First-principles data

We ran r²SCAN on KBa3Sn5SbO16 (space group P21/m) and found that its density is 5.63 g/cm³, its energy above competing phases is 50 meV/atom and its cohesive energy is 4.89 eV/atom.
In experiments on YbFeO3 (orthorhombic, Pnma), the density is 8.35 g/cm³. When YbFeO3 (ytterbium ferrite) (space group R3c) is calculated with r²SCAN, the density is 7.98 g/cm³, the energy above competing phases is 61 meV/atom and the cohesive energy is 5.58 eV/atom.
When CuAlTeSe (space group Cc) is calculated with r2SCAN+rVV10, the density is 5.12 g/cm³, the energy above competing phases is 15 meV/atom and the cohesive energy is 3.81 eV/atom.
We ran PBEsol on YRhZrRuTe2 (space group R3m) and found that its density is 8.33 g/cm³ and its energy above competing phases is 59 meV/atom.
When C2H9N4O4As (space group Cc) is calculated with HSE06+D3, the density is 2.060 g/cm³, the mean distance to the nearest neighbour is 1.162 Å, the lattice constant a is 6.588 Å, the lattice constant b is 6.766 Å, the lattice constant c is 16.58 Å and the β of the conventional cell is 95.83 °.
We ran a learned potential on Ga7Ge8Si10Te75 glass and found that its density is 5.091 g/cm³, its number density is 28.079 atoms/nm³ and its mean coordination is 2.638.
When ScAgC (space group F-43m) is calculated with r²SCAN, the density is 6.32 g/cm³, the energy above competing phases is 463 meV/atom and the cohesive energy is 4.78 eV/atom.
When Ga3BNAs3 (space group Amm2) is calculated with r²SCAN, the density is 5.510 g/cm³, the mean distance to the nearest neighbour is 2.042 Å, the lattice constant a is 3.616 Å, the lattice constant b is 7.344 Å, the lattice constant c is 10.41 Å and the mean distance from the B site to its 4 nearest neighbours is 2.098 Å.
We ran r²SCAN on Zr3O2 (space group R-3c) and found that its density is 7.06 g/cm³, its energy above competing phases is 64 meV/atom, its cohesive energy is 6.84 eV/atom and its states at Fermi level is 0.16 per eV per atom.
We ran r²SCAN on Fe57B22P21 glass (remark: a learned potential made the glass) and found that its density is 6.389 g/cm³, its mean coordination is 10.5, its mean bond length is 2.395 Å and its formation energy is -0.0628 eV/atom.
Measurements on Mn2SiS4 (phase not stated) find a density of 3.11 g/cm³ (orthorhombic). When Mn2SiS4 olivine is calculated with r²SCAN, the density is 3.21 g/cm³, the energy above competing phases is -5 meV/atom and the cohesive energy is 4.25 eV/atom.
We ran r2SCAN+U on Tl2PbVO4 (space group P21/m) and found that its density is 6.97 g/cm³ and its energy above competing phases is 70 meV/atom.
We ran r2SCAN+rVV10 on 71.1HfO2·20.5Al2O3·8.4TiO2 glass (remark: a learned potential made the glass) and found that its density is 7.35 g/cm³.
In experiments on SrZnSi (Ni2In type, P63/mmc), the density is 4.13 g/cm³ (direct density measurement). When SrZnSi (space group Pnma) is calculated with PBEsol, the density is 4.724 g/cm³, the mean distance to the nearest neighbour is 2.761 Å, the lattice constant a is 7.571 Å, the lattice constant b is 4.485 Å, the lattice constant c is 7.499 Å and the mean distance from the Zn site to its 4 nearest neighbours is 2.659 Å.
When CaNi35Zn44 (space group P-1) is calculated with r²SCAN, the density is 8.45 g/cm³, the energy above competing phases is 26 meV/atom, the cohesive energy is 3.10 eV/atom and the states at Fermi level is 0.28 per eV per atom.
We ran r²SCAN on Cr12As24H (space group Pm) (no spin) and found that its density is 7.32 g/cm³, its cohesive energy is 3.04 eV/atom and its states at Fermi level is 0.383 per eV per atom.
When Sm3GaO6 (space group Cmc21) is calculated with r²SCAN, the density is 7.16 g/cm³ and the energy above competing phases is -17 meV/atom.
We ran a learned potential on Si0.66La0.34O1.67N0.107 glass and found that its density is 3.830 g/cm³, its number density is 68.155 atoms/nm³ and its mean coordination of the cations is 5.038.
We ran HSE06 on Pb7Ni8SnI8O48 (space group C2) and found that its density is 6.64 g/cm³ and its energy above competing phases is 13 meV/atom.
In the lab, Sc2SiO5 (monoclinic C2/c) shows a density of 3.52 g/cm³ (single crystal). When Sc2SiO5 (scandium oxyorthosilicate) (space group C2/c) is calculated with r²SCAN, the density is 3.41 g/cm³, the energy above competing phases is -1 meV/atom and the cohesive energy is 6.94 eV/atom.
When ordered HgAs1.5P0.5 (space group Pm) is calculated with r²SCAN, the density is 6.80 g/cm³, the cohesive energy is 2.09 eV/atom and the states at Fermi level is 0.11 per eV per atom.
When amorphous Zr45Sc29Ta19Mg7 oxide is calculated with r2SCAN+rVV10 (remark: a learned potential made the glass), the density is 5.65 g/cm³.
When La5YN4 (space group C2/m) is calculated with r²SCAN, the density is 6.42 g/cm³.
When Ag3Co5 (space group Pmm2) is calculated with PBEsol, the density is 9.962 g/cm³, the mean distance to the nearest neighbour is 2.489 Å, the lattice constant a is 2.617 Å, the lattice constant b is 8.491 Å, the lattice constant c is 4.638 Å and the mean distance from the Ag site to its 12 nearest neighbours is 2.663 Å.